DFT results

| Compound | Space group | Theory | Unit-cell volume (hexagonal axes) [Å³] | Number of formula units Z |
|---|---|---|---|---|
| In4P3Sb | R3m | r²SCAN | 671.2 | 3 |